First-principles data

[DFT-PBEsol] NbMo₂O₆ in P4₂/mnm, no. 136: magnetic moment = 0.00 μB per formula unit
[DFT (r2SCAN)] ZrTaIr₂SnSb in P4̄m2, no. 115: net magnetic moment = 0.00 μB per formula unit
[DFT (LDA)] LiSrSb in F-43m: total spin moment per formula unit = 0.00 μB
[r2SCAN+rVV10] Sn11AsS24 in R-3 (remark: the magnetic order is undecided): net magnetic moment = 1.00 μB per formula unit
[DFT (r2SCAN)] Li₄HgTeO₆ in C2, no. 5: net moment m per formula unit = 0.00 Bohr magnetons
[r2SCAN+rVV10] Be5Al13C4N11 in P3m1: magnetic moment = 0.00 μB/formula unit
[r2SCAN+rVV10] MgTe3O8 in P42/m: magnetic moment per formula unit = 0.00 μB
[PBEsol+SOC] WTi₂O₆ in P3̄1m, no. 162: total magnetic moment = 1.54 μB per formula unit